compound & symmetry & case & theory & remark & result \\
\hline
hexagonal lanthanum phosphate & - & valence-band holes & r2SCAN + spin-orbit coupling & The holes are so heavy that they may hop rather than move in bands, which the calculation assumes & thermopower at 900 K for a doping level of 1e+18 cm⁻³ 837 μV/K; thermopower at 900 K for a doping level of 1e+19 cm⁻³ 638 μV/K; thermopower at 900 K for a doping level of 1e+20 cm⁻³ 440 μV/K; thermopower at 900 K for a doping level of 1e+21 cm⁻³ 244 μV/K \\
NiRhZn2 & #123 & - & DFT-r2SCAN & - & ε″ (interband, 0.5 eV) 28; ε″ (interband, 0.75 eV) 29; ε″ (interband, 1 eV) 27; ε″ (interband, 1.25 eV) 24; ε″ (interband, 1.5 eV) 23; ε″ (interband, 2 eV) 19 \\
Pm-3m Pd3Sn(110) on Pnma Sr3GeO(100) & - & - & r2SCAN+rVV10 & - & minimum atom–atom distance between film and substrate 2.29 Å; interface dipole 2.30 eV \\
C2CaLaNi8 & #191 & - & DFT-r2SCAN & - & bulk modulus K 157 GPa \\
gold (Au) & - & - & revTPSS & - & formation energy per atom 0.0 eV atom⁻¹ \\
F6NiPb & #148 & - & r2SCAN+U and HSE06 & - & maximum polar-mode LO frequency ω_LO 570 cm-1 \\
BGa2Ir2Sr & #123 & - & DFT-r2SCAN & - & unscreened plasma energy of the conduction electrons 3.47 eV; minimum unscreened plasma energy over polarizations 3.35 eV; energy of the lowest-lying plasmon 14.95 eV; solar-weighted absorptance of an optically thick sample 55 %; daylight transmittance of a 10 nm film 35 %; hyperbolic spectral bandwidth Δ(ħω) 0.00 eV \\
Au2In3Mg3 & #189 & - & DFT-r2SCAN & - & hyperbolic spectral bandwidth Δ(ħω) 0.00 eV; average interband dielectric loss factor ε″ over the 800–2500 nm band 66 \\
AuIrSc4 & #123 & in the Ti4IrAu lattice & DFT-HSE06 & - & magnetization M 0.6 μB/atom \\
CHfSbZr & #164 & - & DFT-r2SCAN & - & volume per atom 18 Å^3/atom \\
La2O10Ti3V & #21 & - & r2SCAN+U & - & J_s 0.18 T; spin polarization at E_F 87 % \\
Sr10Bi4O3 & I4/mmm & - & r2SCAN+rVV10 & - & modulus of elasticity in shear 21.9 GPa; Young's modulus 55.5 GPa; transverse contraction ratio 0.27; ρ 5.94 g/cc; hydrostatic bulk modulus 38.1 GPa; A_U 0.92 \\